{"compound": "CdBr2/HfS3 van der Waals heterostructure", "method": "r2SCAN+rVV10 with HSE06 band edges", "ΔE_c (CdBr2 relative to HfS3) [eV]": 1.09}
{"compound": "MoxW1−xS2 (x = 0.25)/SnS van der Waals heterostructure", "method": "r2SCAN+rVV10 with HSE06 band edges", "ΔE_c (Mo0.25W0.75S2 relative to SnS) [eV]": -0.856}
{"compound": "In2Se3-up/HfSeS van der Waals heterostructure", "method": "r2SCAN+rVV10 with HSE06 band edges", "ΔE_c (In2Se3-up relative to HfSeS) [eV]": -0.657}
{"compound": "MoSi2N4 on SnS2", "method": "r2SCAN+rVV10 with HSE06 band edges", "ΔE_c (MoSi2N4 relative to SnS2) [eV]": 1.348}
{"compound": "MoSeS/WS2 van der Waals heterostructure", "method": "r2SCAN+rVV10 with HSE06 band edges", "ΔE_c (MoSeS relative to WS2) [eV]": -0.554}
{"compound": "WS2/PtTe2 van der Waals heterostructure", "method": "r2SCAN+rVV10 with HSE06 band edges", "ΔE_c (WS2 relative to PtTe2) [eV]": 0.138}
{"compound": "WS2/MoxW1−xSe2 (x = 0.75) van der Waals heterostructure", "method": "r2SCAN+rVV10 with HSE06 band edges", "ΔE_c (WS2 relative to Mo0.75W0.25Se2) [eV]": -0.0434}
{"compound": "WSe2 on Mo0.25W0.75Se2", "method": "r2SCAN+rVV10 with HSE06 band edges", "ΔE_c (WSe2 relative to Mo0.25W0.75Se2) [eV]": 0.0690}
{"compound": "BiOI/MoS2 van der Waals heterostructure", "method": "r2SCAN+rVV10 with HSE06 band edges", "ΔE_c (BiOI relative to MoS2) [eV]": -0.611}